First-principles data

According to DFT-r2SCAN, CaMgCu2 in R-3m has a real relative permittivity (n² − k²) at 633 nm of -11 and an ε_2 at 633 nm of 5.5.